lanthanum yttrium oxide (P3m1, #156) by SevenNet-0 (machine-learned potential) → unit-cell volume (Z = 1) 76.49 Å³
zinc tin arsenide (P-4m2, #115) by PET-OMat-S (machine-learned potential) → unit-cell volume (4 atoms) 105.2 Å³, volume per atom 26.30 Å³